Computed values

LaAgSeS in R3̄m, No. 166, conduction electrons by r²SCAN with spin–orbit coupling → highest power factor over relaxation time (with a coefficient of at least 100 microvolt per K, 300 K) 2.7 ×10¹⁰ W/(m K² s), highest power factor over relaxation time (with a coefficient of at least 100 microvolt per K, 600 K) 10 ×10¹⁰ W/(m K² s)
Nb₅Ga₃ in I4/mcm, No. 140, double counting: fixed, bands: pbesol, kelvin: 600 by PBEsol+DMFT at 600 K with a fixed double counting, paramagnetic → paramagnet's gap by DMFT 0.0 eV, mass enhancement by DMFT 1.10, electronic heat capacity coefficient γ by DMFT, per formula unit 12.5 mJ/(mol K²), paramagnet's largest lasting local moment along one axis by DMFT 0.10 μB, largest instantaneous local moment along one axis by DMFT 1.74 μB; vs lab value: Nb5Ga3 (tetragonal, I4/mcm): band gap 0 eV (a metal, no gap)
spinel ZnSc₂S₄, valence-band holes by HSE06 with spin–orbit coupling → Seebeck coefficient at 600 K (doping 1e+18 per cm³) 639 μV/K, Seebeck coefficient at 600 K (doping 1e+19 per cm³) 442 μV/K, Seebeck coefficient at 600 K (doping 1e+20 per cm³) 253 μV/K, Seebeck coefficient at 600 K (doping 1e+21 per cm³) 101 μV/K
Ba₂NiFe₁₀Sn₂O₂₂ in P3̄m1, No. 164 by r²SCAN+U → hole mass (in the ab plane) 1.9 m_e
C₁₈H₈N₄O₂ in C2/m, No. 12, under 2 GPa pressure by rVV10 (remark: doubtful) → mean electron mass 1.21 m_e
Fe₃B₂ (201) in P4/mbm, No. 127, outermost layer B, subsurface Fe by r2SCAN meta-GGA → work function 5.0 eV
Mg₃Te₂S in Cc, No. 9, biaxially strained by -1.5% in the (001) plane by GGA-PBEsol → lowest optical phonon at the zone centre (negative if imaginary) 38.94 cm⁻¹, mean electronic relative permittivity 5.319, long-wavelength refractive index (mean over directions) 2.306
GaAlPN in P4̄m2, No. 115 by r²SCAN+D3(BJ) → density of states within about 0.2 eV of the Fermi level 0.057 states/eV per atom
Ni₁₅O₁₆ in R3̄m, No. 166 by HSE06 hybrid DFT → computed band gap 0.0 eV
NaN3 in I4/mcm by r2SCAN meta-GGA → hole mass (harmonic mean over directions) 1.500 m_e
Ba₂NBr in R3̄m, No. 166 by r2SCAN meta-GGA → volume 29 Å³/atom
HfZrFe₂ in P4/mmm, No. 123 by r2SCAN meta-GGA → unscreened plasma energy of free electrons 3.88 eV, least unscreened plasma energy over polarisations 3.32 eV, lowest plasmon 11.90 eV, sunlight absorbed by an opaque piece 44 %, daylight through a 10 nm film 21 %, width of hyperbolic range 0.00 eV
YSc₄Pd₅ (110) in P4/mmm, No. 123, t_film = 7.0 Å by r2SCAN meta-GGA → work function 3.6 eV
α-oxalic acid (C₂H₂O₄) by r²SCAN+rVV10 → bulk over shear modulus 1.31, longitudinal sound speed 4.80 km/s, transverse sound speed 2.95 km/s, mean sound speed 3.26 km/s, Debye temperature 466 K, minimum lattice thermal conductivity 1.4 W/(m K)
As₂Te₂.₆₆₇Se₀.₃₃₃ in C2/m, No. 12, configurationally random alloy by HSE06 hybrid DFT → gaps to the conduction edge at other points (near k = (0.62, 0, −0.49)) 0.83 eV, gaps to the conduction edge at other points (near k = (0.03, 0, 0.31)) 0.83 eV, gaps to the conduction edge at other points (zone-boundary point k = (1, 0, 0)) 0.91 eV, gaps to the conduction edge at other points (near k = (0.26, 0, −0.47)) 0.92 eV
SrPSe3 in P21/c, Te substituting for Se (site 2 of 3), 1 in 24 by SevenNet-0+D3(BJ) (machine-learned potential) → substitution energy 0.4 eV
cubic YH₂(110)/monoclinic Cu₂SnS₃(010) by r²SCAN+rVV10 with HSE06 band edges (remark: this method failed a lab check: a barrier's change between two metals on one substrate) → electron barrier 0.216 eV, hole barrier 0.387 eV
CaGa₂O₄ in Ama2, No. 40, valence-band holes by HSE06 with spin–orbit coupling → highest power factor over relaxation time (300 K) 5.4 ×10¹⁰ W/(m K² s), highest power factor over relaxation time (600 K) 12 ×10¹⁰ W/(m K² s), highest power factor over relaxation time (900 K) 17 ×10¹⁰ W/(m K² s)
CaNi₄Ir in Cmmm, No. 65 by r2SCAN meta-GGA → elastic constant (C44) 79.8 GPa, elastic constant (C55) 74.2 GPa, elastic constant (C66) 75.5 GPa
Zr3Nb3SiAs2 in P-62m by SevenNet-0 (machine-learned potential) → volume 19 Å³/atom
BaThN₂ in P6₃/mmc, No. 194 by r²SCAN shifted to the HSE06 gap → computed onset above band gap 0.30 eV, onset of direct absorption at 10 per μm 2.30 eV, direct absorption at 589 nm 4.2 per μm, efficiency of an ideal solar cell 0.5 μm thick by direct absorption 23.5 %
ScZrRhSi₂ in C2/m, No. 12 by r²SCAN, from the optical spectrum → plasma energy of the free electrons 2.71 eV
Ba2As3O6Br in P21/m by r2SCAN meta-GGA → field gradient Vzz (Br) -4.06 ×10²¹ V/m², field gradient's asymmetry (Br) 0.72, quadrupole coupling size (Br) 30.3 MHz, highest NQR line (Br) 16.4 MHz
BaNiGe in C2/m, No. 12 by r2SCAN meta-GGA → absorption of a small sphere in water (400 to 700 nm) 23 μm²/μm³, absorption of a small sphere in water (700 to 1350 nm) 7.5 μm²/μm³